Simulation summary

r²SCAN+rVV10 and r²SCAN gives orthorhombic Ca$_{4}$AsNTe (Cmcm) an average energy of the polar longitudinal-optic modes of 29 meV.
r2SCAN predicts that ScInO3 (R-3) has an average energy of the polar longitudinal-optic modes of 78 meV.
r2SCAN predicts that tetragonal CuScOTe (P4/nmm) has an average energy of the polar longitudinal-optic modes of 30 meV.
r2SCAN gives Aurivillius-phase Bi$_{2}$W$_{2}$O$_{9}$ (Pbcn) an average energy of the polar longitudinal-optic modes of 56 meV.